{"formula": "Nb3Cr", "sg": "#71", "xc": "GGA-PBEsol", "conventional cell volume (8 atoms) [Å³]": 127.8}
{"formula": "PtTi2Te4", "sg": "#12", "xc": "r2SCAN+rVV10", "conventional cell volume (Z = 2) [Å³]": 333.3, "volume per atom [Å³]": 23.81}
{"formula": "CrF4", "sg": "Fdd2", "xc": "r2SCAN+rVV10", "conventional cell volume (Z = 8) [Å³]": 500.8, "volume per atom [Å³]": 12.52}
{"formula": "Ag5In", "sg": "#187", "xc": "optB86b-vdW", "conventional cell volume [Å³]": 109.2, "number of atoms in the cell": 6}
{"formula": "LiYSe2", "sg": "P3m1", "xc": "MS2", "conventional cell volume [Å³]": 100.3, "number of atoms in the cell": 4, "volume per atom [Å³]": 25.08}
{"formula": "monteponite (CdO)", "xc": "rMS-RPBEl", "conventional cell volume [Å³]": 108.9, "number of formula units Z": 4}
{"formula": "PtSn4", "sg": "#68", "xc": "GGA-PBE", "conventional cell volume [Å³]": 494.7, "number of formula units Z": 4, "volume per atom [Å³]": 24.74}
{"formula": "Fe4B", "sg": "#221", "xc": "r²SCAN", "conventional cell volume (5 atoms) [Å³]": 58.10}
{"formula": "shandite-type Co3InSnS2", "xc": "GGA-PBE", "conventional cell volume (hexagonal axes) [Å³]": 332.0, "number of formula units Z": 3}
{"formula": "NiAu7", "sg": "#225", "xc": "r²SCAN", "conventional cell volume [Å³]": 535.0, "number of formula units Z": 4}
{"formula": "NbI4", "sg": "#36", "xc": "r2SCAN+D4", "conventional cell volume (40 atoms) [Å³]": 1487}
{"formula": "Sc3Zr5", "sg": "#25", "xc": "r²SCAN", "conventional cell volume [Å³]": 191.0, "number of atoms in the cell": 8}
{"formula": "CdZnS2", "sg": "R3m", "xc": "GGA-PBEsol", "conventional cell volume (hexagonal axes) [Å³]": 527.4, "number of formula units Z": 6}
{"formula": "Zr2HCl4", "sg": "Pm", "xc": "optB86b-vdW", "conventional cell volume [Å³]": 132.7, "number of formula units Z": 1, "volume per atom [Å³]": 18.95}
{"formula": "Sc2CuGa3", "sg": "#156", "xc": "GGA-PBEsol", "conventional cell volume (Z = 1) [Å³]": 100.6}
{"formula": "ordered Ta0.5Nb0.5AsSb0.5P0.5", "sg": "#8", "xc": "PET-OMat-S (machine-learned potential)", "conventional cell volume (24 atoms) [Å³]": 461.4}